Calculated properties

[r2SCAN with HSE06 band edges] Sr₂CaBN₃ (space group P4/mmm, #123), substitutional neodymium impurity at the calcium site (remark: 4f levels left out): (+/0) CTL above the VBM = 1.70 eV, (+/0) CTL below the CBM = 0.00 eV
[r2SCAN meta-GGA] MoGa₃ (space group P4₂/mnm, #136), neutral hydrogen at an interstitial site, in the gallium-rich limit, using a cell of 32 atoms: formation energy E_f = 0.2 eV
[r2SCAN meta-GGA] Rb₂Np₃O₈(TeO₃)₂ (space group P1̄, #2): formation enthalpy = -2.4 eV per atom
[r2SCAN+rVV10 with HSE06 band edges] HgZn₃Se₄ (space group Pmn2₁, #31), antisite mercury on the zinc sublattice, 4b position, fractional coordinates 0.25, 0.34, 0.49, optimal growth conditions for forming the defect: E_form (EF at midgap) = 0.16 eV